Simulation summary

r2SCAN gives GdRh3B2 (space group P6/mmm) a calculated bandgap energy of 0.00 eV. HSEsol predicts that KSb2 (space group C2/m) has a calculated bandgap energy of 0.66 eV.